Computed values

C13H12ClNO [No. 2] was studied in r²SCAN+rVV10, where its electrons per atom (filled shells, N 2p) equals 3.6, its band centre from the valence band top (filled shells, N 2p) equals -5.40 eV, its electrons per atom (filled shells, Cl 3p) equals 5.1 and its band centre from the valence band top (filled shells, Cl 3p) equals -3.40 eV. C16H15NO3S2 [No. 2] was studied in r²SCAN+rVV10, where its electrons per atom (filled shells, C 2p) equals 2.8, its band centre from the valence band top (filled shells, C 2p) equals -5.34 eV, its electrons per atom (filled shells, H 1s) equals 0.6, its band centre from the valence band top (filled shells, H 1s) equals -6.29 eV, its electrons per atom (filled shells, O 2p) equals 4.5 and its band centre from the valence band top (filled shells, O 2p) equals -5.06 eV. Within r²SCAN+rVV10, K2SnSe3 (potassium tin selenide) [No. 2] is found to have an electrons per atom (filled shells, K 3p) of 6.0, a band centre from the valence band top (filled shells, K 3p) of -12.98 eV, an electrons per atom (filled shells, Sn 5s) of 1.2, a band centre from the valence band top (filled shells, Sn 5s) of -7.49 eV, an electrons per atom (filled shells, Sn 5p) of 2.1 and an electrons per atom (filled shells, Se 4p) of 4.8. Within r²SCAN+rVV10, CrGeS3 [R-3] is found to have an electrons per atom (filled shells, Cr 3d) of 4.7, a band centre from the valence band top (filled shells, Cr 3d) of -1.95 eV, an electrons per atom (filled shells, Ge 4s) of 1.2, a band centre from the valence band top (filled shells, Ge 4s) of -9.44 eV, an electrons per atom (filled shells, Ge 4p) of 2.3 and an electrons per atom (filled shells, S 3p) of 4.5. CaMoF5 (calcium molybdenum fluoride) [No. 14] was studied in r²SCAN+U, where its electrons per atom (filled shells, Mo 4d) equals 3.8, its band centre from the valence band top (filled shells, Mo 4d) equals -2.59 eV, its electrons per atom (filled shells, F 2p) equals 5.7 and its band centre from the valence band top (filled shells, F 2p) equals -4.44 eV. Within r²SCAN+rVV10, CdCON2H4Cl2 [P-1] is found to have an electrons per atom (filled shells, Cd 4d) of 10, a band centre from the valence band top (filled shells, Cd 4d) of -6.67 eV, an electrons per atom (filled shells, C 2p) of 1.6, a band centre from the valence band top (filled shells, C 2p) of -5.72 eV, an electrons per atom (filled shells, O 2p) of 4.8 and a band centre from the valence band top (filled shells, O 2p) of -2.67 eV. La4BiSb2N2 [No. 12] was studied in r²SCAN+rVV10, where its electrons per atom (filled shells, Bi 6p) equals 3.3, its band centre from the Fermi level (filled shells, Bi 6p) equals -1.99 eV, its electrons per atom (filled shells, Sb 5s) equals 1.6, its band centre from the Fermi level (filled shells, Sb 5s) equals -8.40 eV, its electrons per atom (filled shells, Sb 5p) equals 3.7 and its band centre from the Fermi level (filled shells, Sb 5p) equals -1.53 eV. C13H14N2O5S [P-1] was studied in r²SCAN+rVV10, where its electrons per atom (filled shells, C 2p) equals 2.6, its band centre from the valence band top (filled shells, C 2p) equals -5.52 eV, its electrons per atom (filled shells, H 1s) equals 0.6, its band centre from the valence band top (filled shells, H 1s) equals -6.19 eV, its electrons per atom (filled shells, O 2p) equals 4.6 and its band centre from the valence band top (filled shells, O 2p) equals -4.51 eV. the V-Co-Pt compound V2CoPt6 [No. 69] was studied in r2SCAN meta-GGA, where its electrons per atom (filled shells, V 3d) equals 3.8, its band centre from the Fermi level (filled shells, V 3d) equals -2.59 eV, its electrons per atom (filled shells, Co 3d) equals 7.7, its band centre from the Fermi level (filled shells, Co 3d) equals -2.74 eV, its electrons per atom (filled shells, Pt 5d) equals 8.9 and its band centre from the Fermi level (filled shells, Pt 5d) equals -3.84 eV. Within r2SCAN meta-GGA, sodium tetrahydroxyborate [No. 19] is found to have an electrons per atom (filled shells, H 1s) of 0.4, a band centre from the valence band top (filled shells, H 1s) of -5.73 eV, an electrons per atom (filled shells, B 2p) of 1.1, a band centre from the valence band top (filled shells, B 2p) of -5.03 eV, an electrons per atom (filled shells, O 2p) of 5.0 and a band centre from the valence band top (filled shells, O 2p) of -2.62 eV. RbBaBiBr6 (rubidium barium bismuth bromide) [No. 163] was studied in r²SCAN+rVV10, where its electrons per atom (filled shells, Rb 4p) equals 6.0, its band centre from the valence band top (filled shells, Rb 4p) equals -9.02 eV, its electrons per atom (filled shells, Ba 5p) equals 6.0, its band centre from the valence band top (filled shells, Ba 5p) equals -11.17 eV, its electrons per atom (filled shells, Bi 6s) equals 2.0 and its band centre from the valence band top (filled shells, Bi 6s) equals -8.99 eV. Within r2SCAN meta-GGA, Ni2InAs [Pbcm] is found to have an electrons per atom (filled shells, As 4s) of 1.7, a band centre from the Fermi level (filled shells, As 4s) of -11.78 eV, an electrons per atom (filled shells, As 4p) of 3.7 and a band centre from the Fermi level (filled shells, As 4p) of -4.35 eV. V5Se4 [C2/m] was studied in r2SCAN meta-GGA, where its electrons per atom (filled shells, V 3d) equals 3.9, its band centre from the Fermi level (filled shells, V 3d) equals -2.27 eV, its electrons per atom (filled shells, Se 4p) equals 4.7 and its band centre from the Fermi level (filled shells, Se 4p) equals -4.77 eV. Pt7InGe2 (platinum indium germanide) [No. 139] was studied in r2SCAN meta-GGA, where its electrons per atom (filled shells, Ge 4s) equals 1.4, its band centre from the Fermi level (filled shells, Ge 4s) equals -10.29 eV, its electrons per atom (filled shells, Ge 4p) equals 2.8 and its band centre from the Fermi level (filled shells, Ge 4p) equals -5.18 eV. Within r2SCAN meta-GGA, KNaBa2(BO3)2 [No. 12] is found to have an electrons per atom (filled shells, K 3p) of 5.9, a band centre from the valence band top (filled shells, K 3p) of -12.15 eV, an electrons per atom (filled shells, Ba 5p) of 5.9, a band centre from the valence band top (filled shells, Ba 5p) of -10.87 eV, an electrons per atom (filled shells, B 2p) of 1.1 and a band centre from the valence band top (filled shells, B 2p) of -3.82 eV. Cm(IO3)3 [No. 14] was studied in r2SCAN meta-GGA, where its electrons per atom (filled shells, O 2p) equals 4.9 and its band centre from the valence band top (filled shells, O 2p) equals -2.53 eV.